Computed values

According to r²SCAN+rVV10, In4SnTe7 (#164) has a unit-cell volume (Z = 1) of 378.1 Å³.
At the HSE06 level, AlCu3S4 (#121) shows a unit cell volume (Z = 2) of 290.3 Å³.
According to BEEF-vdW, LaFeO3 (Imma) has a volume of the unit cell (20 atoms) of 241.8 Å³ and a volume per atom of 12.09 Å³.
According to r2SCAN, NaS3Ta (#62) has a volume of the unit cell of 401.0 Å³ and a number of formula units Z of 4.